formula & symmetry & theory & result \\
\hline
CaY4Se7 & Cm & LDA & volume of the unit cell (Z = 2) 590.0 Å³ \\
zinc blende ZnS & F$\bar{4}$3m & Stillinger-Weber (force field) & volume of the unit cell 158.0 Å³; number of formula units Z 4 \\
In$_{3}$P$_{2}$Sb & C222 & GGA-PBE & volume of the unit cell (Z = 4) 709.0 Å³; volume per atom 29.54 Å³ \\
ordered Ta$_{0.5}$Nb$_{0.5}$CuSi$_{2}$ & P4mm & GGA-PBEsol & volume of the unit cell (8 atoms) 109.9 Å³ \\
NiPdIn$_{2}$ & P4/mmm & LDA & volume of the unit cell (Z = 1) 62.28 Å³ \\
wurtzite BN & - & rSCAN & volume of the unit cell (4 atoms) 23.49 Å³ \\
Ca$_{4}$Sn$_{4}$O$_{11}$ & P1 & r²SCAN & volume of the unit cell 250.2 Å³; number of atoms in the cell 19 \\
L10 FeNi & - & r²SCAN & volume of the unit cell 22.32 Å³; number of atoms in the cell 2 \\